Simulation summary

r2SCAN gives ordered Sc2Mg0.5Zn0.5Pd (#166) a ρλ product along the least favorable axis of 16.3 ×10⁻¹⁶ Ω m².
r2SCAN predicts that Mn2Ru (Cmcm) has a ρλ product along the least favorable axis of 31.3 ×10⁻¹⁶ Ω m² and a spin polarisation of the current of 27 %.
r2SCAN predicts that La8O3N4 (C2/m) has a ρλ product along the least favorable axis of 25.8 ×10⁻¹⁶ Ω m² and a spin polarisation of the current of -23 %.
r2SCAN+rVV10 gives BaPtBi2 (Cmmm) a ρλ product along the least favorable axis of 75.0 ×10⁻¹⁶ Ω m².
r2SCAN gives Sn2Au3Ag2 (#12) a ρλ product along the least favorable axis of 15.2 ×10⁻¹⁶ Ω m².
r2SCAN gives Rh4TmB4 (#137) a ρλ product along the least favorable axis of 15.6 ×10⁻¹⁶ Ω m².
r2SCAN predicts that NiFe3 (#123) has a ρλ product along the least favorable axis of 12.8 ×10⁻¹⁶ Ω m² and a spin polarisation of the current of 58 %.
r2SCAN predicts that AlMn4GeC2 (#187) has a ρλ product along the least favorable axis of 28.1 ×10⁻¹⁶ Ω m².
r2SCAN predicts that Sn2Cu2Ba (#129) has a ρλ product along the least favorable axis of 24.9 ×10⁻¹⁶ Ω m².
r2SCAN predicts that NbVPt6 (P4/mmm) has a ρλ product along the least favorable axis of 25.2 ×10⁻¹⁶ Ω m² and a spin polarisation of the current of 35 %.
r2SCAN gives Sc5NiCu4 (P4/mmm) a ρλ product along the least favorable axis of 14.4 ×10⁻¹⁶ Ω m².
r2SCAN predicts that AgPt9Hf2 (#123) has a ρλ product along the least favorable axis of 16.1 ×10⁻¹⁶ Ω m².
r2SCAN predicts that Sn5IrLa (#123) has a ρλ product along the least favorable axis of 21.0 ×10⁻¹⁶ Ω m².
r2SCAN+rVV10 predicts that La4IrTe3 (Cmmm) has a ρλ product along the least favorable axis of 37.0 ×10⁻¹⁶ Ω m².
r2SCAN gives TiAu4Al (C2/m) a ρλ product along the least favorable axis of 65.8 ×10⁻¹⁶ Ω m².
r2SCAN predicts that Ga2AgPt2 (#127) has a ρλ product along the least favorable axis of 19.3 ×10⁻¹⁶ Ω m².